Calculated properties

| Compound | Symmetry | Functional | Result |
|---|---|---|---|
| HfRuIrAl | F-43m, no. 216 | GGA-PBEsol | volume of the conventional unit cell (Z = 4) 240.3 Å³ |
| molybdenum monoboride | I4_1/amd, no. 141 | r²SCAN | unit cell volume (Z = 8) 164.6 Å³; volume per atom 10.29 Å³ |
| W2Ni | Fm-3m | SevenNet-l3i5 (machine-learned potential) | volume of the conventional unit cell (12 atoms) 192.3 Å³ |
| AgGa | Pm-3m | r²SCAN | unit-cell volume (Z = 1) 34.81 Å³ |
| gallium orthotantalate | F-43m, no. 216 | r²SCAN | unit cell volume 598.9 Å³; number of formula units Z 4 |
| ordered Sn0.25Ge0.75 | P3m1, no. 156 | GFN1-xTB (tight binding) | unit-cell volume 104.5 Å³; number of atoms in the cell 4 |
| ordered Ca0.5Sr0.5NbO3 | P4/mmm, no. 123 | PET-OMat-S (machine-learned potential) | unit cell volume (10 atoms) 134.8 Å³; volume per atom 13.48 Å³ |
| Ba3GeS5 | Pnma | r2SCANh | cell volume 1005 Å³; number of formula units Z 4 |
| Au4CuSn3 | Pmm2, no. 25 | optPBE-vdW | unit cell volume 180.2 Å³; number of atoms in the cell 8 |
| Ti4AlN2O | Amm2, no. 38 | GGA-PBEsol | unit-cell volume 179.5 Å³; number of atoms in the cell 16; volume per atom 11.22 Å³ |
| Mg4SnSiO8 | F-43m, no. 216 | MACE-MPA-0+D3(BJ) (machine-learned potential) | cell volume 592.1 Å³; number of formula units Z 4 |
| NbPd6Zn | P4/mmm, no. 123 | HISS | volume of the conventional unit cell 118.8 Å³; number of formula units Z 1 |
| fergusonite lutetium orthotantalate | C2/c, no. 15 | GGA-PBE | unit cell volume (Z = 4) 287.5 Å³ |
| Hf3Os2CuBe | I4mm, no. 107 | r²SCAN | unit cell volume (14 atoms) 225.4 Å³ |
| NaPdZn | I4/mmm, no. 139 | r²SCAN | unit cell volume (Z = 4) 236.9 Å³ |
| Pt6Ge2Si | P-6, no. 174 | GGA-PBEsol | volume of the unit cell (Z = 1) 134.3 Å³ |
| RuSbS | P21/c | r2SCAN+rVV10 | volume of the conventional unit cell 219.8 Å³; number of atoms in the cell 12 |
| V2MoCr | Fm-3m, no. 225 | DFT-LDA | cell volume (16 atoms) 202.2 Å³; volume per atom 12.64 Å³ |
| WPt | Pmma, no. 51 | GGA-PBE | unit cell volume 62.07 Å³; number of atoms in the cell 4; volume per atom 15.52 Å³ |
| NiLi7 | Fm-3m, no. 225 | DFT-LDA | cell volume 471.6 Å³; number of formula units Z 4 |
| wurtzite indium mononitride | - | optB88-vdW | cell volume V 65.17 Å³; number of atoms in the cell 4 |
| ordered In0.75Ga0.25As | P-4m2, no. 115 | LC-ωPBE | conventional cell volume (8 atoms) 203.7 Å³; volume per atom 25.46 Å³ |
| Cs2Al2O(PO4)2 | P-1, no. 2 | r²SCAN | unit-cell volume (Z = 1) 251.2 Å³ |
| Zr15VO32 | P1, no. 1 | r²SCAN | unit cell volume 535.7 Å³; number of formula units Z 1 |
| Ga4AlPSb4 | R3m | HSE | unit cell volume (hexagonal axes) 818.0 Å³; number of atoms in the cell 30; volume per atom 27.27 Å³ |
| Hf2SnS5Se | Cm, no. 8 | HSE06+D3 | volume of the conventional unit cell (Z = 2) 426.7 Å³ |
| VMnSi2 | F-43m | DFT-LDA | conventional cell volume 184.2 Å³; number of formula units Z 4 |
| NiPt3Al4 | Im-3m, no. 229 | PET-OMAD-S (machine-learned potential) | volume of the unit cell 220.5 Å³; number of formula units Z 2; volume per atom 13.78 Å³ |
| PtNiSi | P3m1 | HSEsol | unit cell volume 77.77 Å³; number of formula units Z 2 |
| CaK2Se2 | P-3m1, no. 164 | PET-OMAD-S (machine-learned potential) | unit cell volume (5 atoms) 154.0 Å³; volume per atom 30.80 Å³ |
| dibismuth triselenide | R-3c, no. 167 | GGA-PBEsol | unit cell volume (hexagonal axes, 30 atoms) 922.5 Å³; volume per atom 30.75 Å³ |
| ZnSe2O5 | Pbcn | r²SCAN | cell volume V (32 atoms) 429.8 Å³ |